First-principles data

LDA run on PdNiCuSi in I-4m2 finished: unit cell volume = 93.23 Å³, number of formula units Z = 2